First-principles data

Compound & Space group & Functional & Result \\
\hline
Mo8VTa3 & #71 & r²SCAN & convex hull distance ΔE_hull 15 meV/atom; E_coh 6.29 eV/atom; density of states at the Fermi energy 0.42 per eV per atom; unrenormalised electronic heat capacity coefficient 11.9 mJ/(mol K²); mass per unit volume 11.81 g/cc; E_form (SOC) -0.157 eV/atom \\
BaCoSn3 & I4mm & PBEsol+DMFT & electronic specific-heat coefficient γ 7.480 mJ/(mol K²) \\
Sc5HfZn6 & Cmmm & r²SCAN & convex hull distance ΔE_hull 14 meV/atom; E_coh 3.31 eV/atom; density of states at the Fermi energy 0.69 per eV per atom; unrenormalised electronic heat capacity coefficient 19.4 mJ/(mol K²); mass per unit volume 6.01 g/cc; E_form (SOC) -0.368 eV/atom \\
Ni5Co & #123 & PBEsol+DMFT & electronic specific-heat coefficient γ 132.66 mJ/(mol K²) \\